First-principles data

film of R-3m As(0001) on F-43m BN(110) | r2SCAN+rVV10 (remark: this method failed a lab check: work of separation) | work of separation (WoS) 0.30 J/m^2
Zr₂P₃S (space group P4mm, #99) | DFT-r2SCAN (remark: metallic, and in good metals electrons carry most of the heat) | Pugh's ratio B/G 1.76 | longitudinal wave velocity 6.85 km s⁻¹ | shear wave velocity 3.90 km s⁻¹ | mean acoustic wave velocity 4.33 km s⁻¹ | Debye temperature 502 K | amorphous limit of the lattice thermal conductivity 1.2 W/(m·K)
La₂Pt₄Ga₅ (space group Fmmm, #69) | DFT-r2SCAN | Bader volume averaged over La sites 21.7 Å^3 | Bader volume averaged over Pt sites 23.2 Å^3 | Bader volume averaged over Ga sites 15.4 Å^3
Li3Mg2Ni2RuO8 (space group Cmm2) | r2SCANh | magnetization M 0.00 μB/atom
Cs₂SiS₃ (space group C2/m, #12) | r2SCAN+rVV10 | effective hole mass parallel to a 3.9 m0 | hole eff. mass (b direction) 7.0 m0 | hole effective mass mh* normal to the (001) plane 14 m0
SrAl2S4 (space group Cccm), electrons | r2SCAN+SOC | maximum S²σ/τ at 300 K 7.3 ×10¹⁰ W/(m K² s) | maximum S²σ/τ at 600 K 20 ×10¹⁰ W/(m K² s) | maximum S²σ/τ at 900 K 31 ×10¹⁰ W/(m K² s)
Ca3Zn3Al8 (space group Immm) | DFT-r2SCAN | Ca 3d contribution to N(EF) in states per eV per Ca atom 0.43 | Zn 3d contribution to N(EF) in states per eV per Zn atom 0.012 | Al 3p contribution to N(EF) in states per eV per Al atom 0.26
SrIrP (space group P213), (211) surface | DFT-r2SCAN | surface energy per unit area 1.25 J/m^2
RbKHg₂Sb₂Te₅Se (space group Pmn2₁, #31), temperature: 300 | Boltzmann equation in r2SCAN | ⟨Γ/ω⟩ (phonon BTE, r2SCAN, 300 K) 8.10 %
Pnma CaMnO₃(010)/Pnma CaTiO₃(010) junction | r2SCAN+rVV10 with HSE06 band edges | valence band discontinuity ΔEv (positive if higher in CaMnO₃) -0.0168 eV | conduction band discontinuity ΔEc (positive if higher in CaMnO₃) -2.03 eV
C14H20N2NiO8S2 (space group P-1) | r2SCAN+rVV10 | number of electrons in occupied 2p states per C atom 2.6 | centre of gravity of the occupied C 2p states with respect to the top of the valence band -5.78 eV | number of electrons in occupied 2p states per O atom 4.9 | centre of gravity of the occupied O 2p states with respect to the top of the valence band -4.39 eV | number of electrons in occupied 3p states per S atom 3.8 | centre of gravity of the occupied S 3p states with respect to the top of the valence band -3.32 eV
melt-quenched amorphous Hf-Al-O (cation ratio Hf:Al = 73:27) | r2SCAN with HSE06's shift (remark: a learned potential made the glass) | calculated optical band gap (Tauc) 5.555 eV | refractive index at 633 nm 2.003
ordered Hf₀.₅Zr₀.₅O₂ (space group P-1, #2), absolute temperature 300 K | DFT-r2SCAN | cubic-to-harmonic force ratio in percent at classical thermal displacements 12 | four-phonon percentage of the total scattering rate of heat-carrying phonons 3 | wave-like tunneling share of κL in percent 4
BiCu3SnS4 (space group P1) | r2SCAN+rVV10 | volume 21.1 A^3/atom
Li₂Tl₂GeTe₄ (space group Fmm2, #42) | r2SCAN+rVV10 | hole eff. mass (b direction) 0.24 m0 | effective hole mass parallel to a 0.79 m0 | mh* along c 2.3 m0
AgCuAl₂S₄ (space group I-42m, #121), free holes | r2SCAN+SOC | maximum S²σ/τ at 300 K 13 ×10¹⁰ W/(m K² s) | maximum S²σ/τ at 600 K 31 ×10¹⁰ W/(m K² s) | maximum S²σ/τ at 900 K 38 ×10¹⁰ W/(m K² s)
Ag₃TaSe₄ (space group P-43m, #215) | DFT-PBEsol | minimum optical phonon frequency ω_min at the Γ point (imaginary modes negative) 41.72 cm⁻¹ | direction-averaged optical dielectric constant 5.759 | directionally averaged lattice thermal conductivity κL at 300 K 2.966 W/(m·K) | average κL at 300 K (isotopically pure) 2.986 W/(m·K) | static refractive index n(0) averaged over directions 2.400 | Δn (ne − no) 0.000
PbS₃ (space group P2₁/m, #11) | HSE06+SOC | intrinsic electrical conductivity in the most conductive direction divided by the relaxation time at 300 K 2.4e-05 ×10¹⁸ per Ω m s | intrinsic electrical conductivity in the most conductive direction divided by the relaxation time at 600 K 0.021 ×10¹⁸ per Ω m s | intrinsic electrical conductivity in the most conductive direction divided by the relaxation time at 900 K 0.25 ×10¹⁸ per Ω m s | second-largest eigenvalue of the σ/τ tensor at zero doping and 300 K 1.5e-05 ×10¹⁸ per Ω m s | second-largest eigenvalue of the σ/τ tensor at zero doping and 600 K 0.014 ×10¹⁸ per Ω m s | second-largest eigenvalue of the σ/τ tensor at zero doping and 900 K 0.18 ×10¹⁸ per Ω m s
NiCuAs (space group P4/nmm, #129) | DFT-r2SCAN | principal EFG component Vzz at the Ni site 1.65 ×10²¹ V/m² | nickel electric field gradient (EFG) asymmetry parameter 0.00 | Ni NQCC (absolute value) 6.46 MHz | Ni NQR frequency ν_NQR (highest line) 3.23 MHz | principal EFG component Vzz at the Cu site -2.89 ×10²¹ V/m² | copper electric field gradient (EFG) asymmetry parameter 0.00
KSi₂O₃N (space group P6₃22, #182) | DFT-r2SCAN | principal EFG component Vzz at the K site 1.61 ×10²¹ V/m² | potassium electric field gradient (EFG) asymmetry parameter 0.00 | K NQCC (absolute value) 2.35 MHz | K NQR frequency ν_NQR (highest line) 1.18 MHz | principal EFG component Vzz at the Si site -4.21 ×10²¹ V/m² | silicon electric field gradient (EFG) asymmetry parameter 0.00
PbMg₁₅Te₈S₈ (space group C2, #5) | a fit to the RPA's screening (on r2SCAN's bands) | inverse screening length μ 1.14 Å⁻¹
SrIn(BF₄)F₂ (space group P1, #1) | r2SCAN+rVV10 and r2SCAN (remark: signs depend on the cell's orientation) | piezoelectric modulus e21 0.03 C m⁻² | piezoelectric modulus e22 0.07 C m⁻² | piezoelectric modulus e23 0.11 C m⁻² | piezoelectric modulus e24 0.14 C m⁻² | piezoelectric modulus e25 -0.12 C m⁻² | piezoelectric modulus e26 0.16 C m⁻²
SrGaO(BO3) (space group Pbam) | DFT-r2SCAN (remark: has imaginary modes; without LO-TO splitting) | top zone-centre optical mode 1365 cm⁻¹
V₃Mo₂B₆ (space group Cmmm, #65) | DFT-r2SCAN | D_calc 6.76 g cm⁻³ | decomposition energy ΔEd (compound minus competing phases) 19 meV per atom | cohesive energy per atom 6.41 eV/atom | DOS at EF 0.50 per eV per atom
LaNiIr (space group P-6m2, #187) | DFT-r2SCAN | ωp 1.78 eV | r.m.s. Fermi speed 2.66 ×10⁵ m/s | product of electrical resistivity ρ and carrier mean free path λ 52.4 ×10⁻¹⁶ Ω m² | lowest free-carrier plasma energy 1.63 eV | highest plasma frequency ωp in any direction 2.03 eV | ρλ product along the best axis 52.1 ×10⁻¹⁶ Ω m²
Co3Si (space group Fm-3m), double counting: fixed, bands: pbesol, kelvin: 600 | PBEsol+DMFT at 600 K with a fixed double counting, paramagnetic | DMFT spectral gap in the paramagnetic state 0.0 eV | largest long-lived local moment of the paramagnet along a single axis from dynamical mean-field theory 1.61 μ_B | largest unscreened (instantaneous) local moment along one axis within DMFT 1.85 μ_B [experiment: Co3Si (phase not stated): band gap 0 eV (metallic, no gap)]
TaNi2Ga on diamond(001) | r2SCAN with HSE06 band edges (remark: this method failed its lab check) | ΦBn 4.13 eV | ΦBp 1.17 eV
MoNi₂Si₃ (space group Pmc2₁, #26) | DFT (LDA) | DOS within ~0.4 eV of EF 0.271 states/eV per atom
ordered CdSe₀.₅S₀.₅ (space group C2/m, #12) | PET-OMat-S (machine-learned potential) (remark: without LO-TO splitting) | top zone-centre optical mode 216 cm⁻¹
Ga₅N₂As₃ (space group R3m, #160), pressurized to 9 GPa | DFT-PBEsol | minimum optical phonon frequency ω_min at the Γ point (imaginary modes negative) 35.44 cm⁻¹
BaNiO₃ (space group P6₃mc, #186), [11-20] axis strained uniaxially by -3% | DFT-r2SCAN (remark: doubtful; without LO-TO splitting) | top zone-centre optical mode 652 cm⁻¹
Ta-terminated ε-TaN-type TaN(0001)–Tl(0001) interface | r2SCAN+rVV10 | interfacial cleavage energy 2.89 J/m^2 | work of adhesion (capped at twice the metal surface energy) 0.94 J/m^2 | θc 0 ° | interface distance d_int 2.19 angstrom